Simulation summary

Formula & System & Method & Mean linear thermal expansion coefficient at 300 K [10⁻⁶/K] & Mean Grüneisen parameter at 300 K & Heat capacity at constant pressure at 300 K [J/(mol K)] & Entropy at 298.15 K [J/(mol K)] & experiment \\
\hline
c-boron phosphide (BP) & pressure: 10 GPa & PBEsol & 2.053 & 0.598 & 28.02 & 18.988 & BP (F-43m) at ambient pressure: heat capacity 29.6 J/(mol K) (300 K); BP (cubic, F-43m) at ambient pressure: standard entropy 6.4 cal/(mol K) (298 K); BP (zincblende, F-43m) at ambient pressure: linear thermal expansion coefficient 3.65 10⁻⁶/K \\